Calculated properties

BaSrPbRuO6 in F-43m
functional: HSE12s
remark: not the ground state
largest spin moment on one atom: 2.438 μB

KGdS2 (potassium gadolinium sulfide) in R-3m
functional: PBEsol+U
largest spin moment on one atom: 6.867 μB

Rb2CuCrCl6 (rubidium copper chromium chloride) in P-3m1, magnetic moments in a 120° spiral
functional: DFT (LDA)
largest spin moment on one atom: 2.534 μB
energy relative to the parallel start: -3.114 meV per Cr atom

MgMnF4 (magnesium manganese fluoride) in C2/c, (110) surface plane, 9.2 Å thick
functional: HISS
largest spin moment on one atom: 4.488 μB